DFT results

Calculations on monoclinic Cu<sub>2</sub>NI [C2, #5] with PET-OMat-S (machine-learned potential) yield a unit cell volume of 160.2 Å³ and a number of formula units Z of 2.

Calculations on tetragonal Ti<sub>2</sub>TaRu<sub>3</sub> intermetallic [P4/mmm, #123] with vdW-DF-cx yield a unit cell volume of 87.73 Å³ and a number of atoms in the cell of 6.

Calculations on Ru2MoAl [Fm-3m] with r2SCAN meta-GGA yield a unit cell volume (16 atoms) of 225.0 Å³.

Calculations on tetragonal Mg<sub>5</sub>Au<sub>4</sub>Bi intermetallic [P4/mmm, #123] with DFT (PBEsol) yield a unit cell volume (10 atoms) of 190.8 Å³ and a volume per atom of 19.08 Å³.